Computed values

HSE06 gives GdHAt<sub>2</sub> [P6<sub>3</sub>/mmc] a theoretical band gap of 3.25 eV.
GW (G₀W₀@r²SCAN) predicts that Al<sub>7</sub>PAs<sub>2</sub>Sb<sub>4</sub> [R3m] has a theoretical band gap of 1.34 eV.